DFT results

We ran an optimally tuned hybrid (PBE-based) on LuMoO₄ (space group P1̄) and found that its tuned share of exact exchange at short range is 24.9 % and its spread of the Wannier function that it's tuned on is 4.99 Å².